Simulation summary

With DFT-r2SCAN, we obtain for CaIrZnSn [Cmc21] an interband ε2 (0.5 eV) of 52, an interband ε2 (0.75 eV) of 36, an interband ε2 (1 eV) of 32, an interband ε2 (1.25 eV) of 31, an interband ε2 (1.5 eV) of 23 and an interband ε2 (2 eV) of 11. Calculations on Ti3Tl [I4/mmm] with DFT-r2SCAN yield a net magnetic moment of 0.00 μB/atom. With r2SCAN+U, we obtain for Ti2VO4 [Fdd2] a quadrupole coupling size (V) of 1.55 MHz and a highest NQR line (V) of 0.332 MHz. With DFT-r2SCAN, we obtain for Ba3WN4 [I-43m] a volume of 19.8 Å³/atom. With DFT-r2SCAN, we obtain for Ca10(PO4)6Te [P-3] (at 300 K) a median free path (heat carriers) of 3.7 nm, a median speed (heat carriers) of 2.1 km/s and a median lifetime (heat carriers) of 1.5 ps. With r2SCAN+rVV10, we obtain for CH3NH3InCl3 [Pm] a theoretical band gap of 0.00 eV. Calculations on a neutral oxygen vacancy (next to 2 Fe) in Ba3MgFe2O9 [P-3m1] (30-atom cell) with GAM yield a net spin moment of the cell of 0.000 μB and a largest spin moment on one atom of 3.126 μB. Calculations on La3TeO6Cl3 [P63/m] with DFT-r2SCAN yield a theoretical band gap of 3.45 eV. With DFT-PBEsol, we obtain for In6AlGa3P4As6 [Pm] an energy of mixing from In3Ga2P2As3 and In3Al2P2As3 in the R3m structure of -1.791 meV/atom. Calculations on wurtzite-stannite Cu2ZnGeS4 with DFT-r2SCAN yield a mean Bader basin volume (Cu) of 13.7 Å³, a mean Bader basin volume (Zn) of 13.0 Å³, a mean Bader basin volume (Ge) of 13.2 Å³ and a mean Bader basin volume (S) of 23.7 Å³. Calculations on Tm5Pd2In4 [Pbam] with DFT-r2SCAN yield a formation energy of -0.81 eV/atom. With r2SCAN+U+rVV10, we obtain for Tutton salt Cs2Cu(SO4)2·6H2O (remark: the magnetic order is undecided) a largest atomic moment of 0.79 μB, a magnetisation of 0.03 T and a lead of parallel spins over the best other order of 0.0 meV per magnetic atom. With r2SCAN+U, we obtain for K2NpBr4Cl2 [C2/m] a magnetisation of 0.11 T. With DFT-r2SCAN, we obtain for Zr5AgPb3 [P63/mcm] a bulk modulus of 109 GPa. Calculations on langasite-type Sr3Ga3TaSi2O14 with r2SCAN0 yield a static dielectric constant of 12.6. In experiments on it, the static permittivity is 11.8 (langasite type, single crystal, along a, 298 K). Calculations on CsKPb2O3 [C2] with DFT-PBEsol yield a lowest optical phonon at the zone centre (negative if imaginary) of 51.83 cm⁻¹, a mean electronic relative permittivity of 4.902 and a long-wavelength refractive index (mean over directions) of 2.214. Calculations on As2S5 [C2/c] (at 300 K) with r2SCAN+rVV10 yield a frequency below which heat is carried (50%) of 50 cm-1 and a frequency below which heat is carried (90%) of 177 cm-1. With r2SCAN+D3(BJ)-ATM, we obtain for C4H12F4O2Se2Sn2 [P-1] a volume of 11.9 Å³/atom. Calculations on C15 YCo2 with DFT-r2SCAN yield a strongest Raman line of 177 cm-1. With DFT-r2SCAN, we obtain for ScMo3B8 [P6/mmm] a bulk modulus of 284 GPa. Calculations on Na6ZnS4 [P63mc] with DFT-r2SCAN yield a mean phonon frequency (Na) of 160 cm-1, a mean phonon frequency (Zn) of 149 cm-1 and a mean phonon frequency (S) of 199 cm-1. With r2SCAN+rVV10, we obtain for C8H12O6P2 [P21/c] an electron mass (at 15° from a) of 2.2 m_e, an electron mass (along b) of 7.0 m_e and an electron mass (at 15° from the normal to the ab plane) of 7.6 m_e. With DFT-r2SCAN, we obtain for Cs3AuGe4 [Pmmn] (at 300 K) a lattice thermal conductivity of 0.41 W/(m K), an isotopically pure lattice thermal conductivity of 0.41 W/(m K), a lattice thermal conductivity in 100 nm grains of 0.34 W/(m K), a lattice thermal diffusivity of 0.37 mm²/s, an isochoric heat capacity of 1.10 MJ/(m³ K) and a heat capacity weighted anharmonic linewidth percent of frequency of 6.0. Calculations on CaGd2O4 [Fd-3m] with DFT-r2SCAN yield a highest phonon frequency of 548 cm-1, a mean phonon frequency of 281 cm-1, a Debye temperature of the mean phonon frequency of 539 K, a widest phonon gap of 56 cm-1, a zero point energy of 52.3 meV/atom and an isochoric specific heat at 298 K of 0.351 J/(g K). With r2SCAN+rVV10 shifted to the HSE06 gap, we obtain for S4Br2O15 [P1] a refractive index at long wavelengths of 1.85, an electronic permittivity of 3.42, a refractive index at 589 nm of 1.90, a birefringence at long wavelengths of 0.351, a birefringence at 589 nm of 0.406 and a Abbe number of 23. Calculations on RbCuCl2 [P4/nmm] with DFT-PBEsol (remark: doubtful) yield a hole mass (harmonic mean over directions) of 1.955 m_e. With r2SCAN+rVV10, we obtain for MnGeS3 [P21/c] a shear modulus of 11.8 GPa, a Young's modulus of 29.6 GPa, a Poisson ratio of 0.26, a density of 3.11 g/cm³, a hydrostatic bulk modulus of 15.9 GPa and a universal anisotropy index of 4.0. With DFT-HSE06, we obtain for AgPdCl6 [C2/c] a sizes of the largest moments within atomic spheres (Ag) of 0.41 μB and a sizes of the largest moments within atomic spheres (Cl) of 0.13 μB. With DD-RSH-CAM, we obtain for antimony incorporated on the germanium sublattice in Zn2Ge2As3P [C2] a transition level above valence band (+1/0) of 1.34 eV and a transition level below conduction band (+1/0) of 0.13 eV. With r2SCAN+rVV10 with HSE06 band edges, we obtain for hexagonal CdSe(0001)A on PbSe(111) a valence offset (film less substrate) of -1.13 eV and a conduction offset (film less substrate) of 0.0208 eV. Calculations on BaSr(CN2)Br2 [Cm] with DFT-r2SCAN yield an electron density of states mass of 0.46 m_e, an effective density of conduction states at 300 K of 7.7e+18 per cm³, a distance to the next conduction band of 0.48 eV, a hole mass of 3.8 m_e, a hole density of states mass of 5.4 m_e and an effective density of valence states at 300 K of 3.2e+20 per cm³. Calculations on BaDyIO6 [P312] with DFT-r2SCAN yield a mean Bader basin volume (Ba) of 26.6 Å³, a mean Bader basin volume (Dy) of 14.2 Å³, a mean Bader basin volume (I) of 8.4 Å³ and a mean Bader basin volume (O) of 16.9 Å³.